{"formula": "Ag2Au2Mg3", "sg": "#166", "xc": "EAM (force field)", "unit cell volume (hexagonal axes, Z = 3) [Å³]": 399.4, "volume per atom [Å³]": 19.02}
{"formula": "Ga3AlTe4", "sg": "#221", "xc": "HISS", "unit cell volume [Å³]": 197.3, "number of formula units Z": 1}
{"formula": "NbAg2Cu", "sg": "P4/mmm", "xc": "HSE06", "unit-cell volume [Å³]": 68.47, "number of formula units Z": 1, "volume per atom [Å³]": 17.12}
{"formula": "WTaSe2Te2", "sg": "#187", "xc": "rev-vdW-DF2", "cell volume V [Å³]": 141.9, "number of atoms in the cell": 6}
{"formula": "cubic CaZrO3", "sg": "Pm-3m", "xc": "BLYP", "volume of the conventional unit cell (Z = 1) [Å³]": 72.55}
{"formula": "Ag2PdSe", "sg": "#63", "xc": "r²SCAN", "cell volume (Z = 4) [Å³]": 296.9, "volume per atom [Å³]": 18.56}
{"formula": "TaHfCP", "sg": "#160", "xc": "r²SCAN", "volume of the unit cell (hexagonal axes) [Å³]": 169.6, "number of formula units Z": 3, "volume per atom [Å³]": 14.13}
{"formula": "SnTaCa2O6", "sg": "#123", "xc": "PBE", "unit cell volume (10 atoms) [Å³]": 141.8}